Simulation summary

RhIn3 (P42/mnm) by r²SCAN+rVV10 => shear modulus 52 GPa, Young's modulus 131 GPa
La<sub>8</sub>Cu<sub>2</sub>Zn (C2/m) by r²SCAN => interband ε2 (0.5 eV) 94, interband ε2 (0.75 eV) 67, interband ε2 (1 eV) 49, interband ε2 (1.25 eV) 41, interband ε2 (1.5 eV) 35, interband ε2 (2 eV) 23
C<sub>8</sub>H<sub>20</sub>N<sub>2</sub>O<sub>2</sub>S (C2/c) by r²SCAN+rVV10 => mean Bader charge (C) 0.09 e, mean Bader charge (H) 0.06 e, mean Bader charge (O) -1.42 e, mean Bader charge (N) -1.40 e, mean Bader charge (S) 3.71 e
(NH<sub>4</sub>)<sub>2</sub>CrF<sub>5</sub>·6H<sub>2</sub>O (P-3c1) by r²SCAN+U+rVV10 => site moments (Cr) 2.47 μB
Fm-3m Ag(111) grown on P4/mbm Nb<sub>3</sub>B<sub>2</sub>(110) by r²SCAN+rVV10 => work of separation 2.87 J/m², shortest distance across 2.68 Å, contact potential -0.30 eV
C<sub>14</sub>H<sub>20</sub>Se<sub>4</sub> (P2<sub>1</sub>/c) by r²SCAN+rVV10 shifted to the HSE06 gap => refractive index at long wavelengths 1.87, electronic permittivity 3.50, refractive index at 589 nm 1.92, birefringence at long wavelengths 0.285, birefringence at 589 nm 0.331, Abbe number 22
Sr<sub>2</sub>Zr<sub>3</sub>O<sub>8</sub> (C2/m), O self-interstitial (O<sub>i</sub>), optimal growth conditions for forming the defect by r²SCAN with HSE06 band edges (remark: further charges may be stable) => formation energy with Fermi level in mid gap 1.38 eV
ScMo2Al4 (I4/mmm), neutral C interstitial, 28-atom cell by vdW-DF => density of states within about 0.4 eV of the Fermi level 0.464 states/eV per atom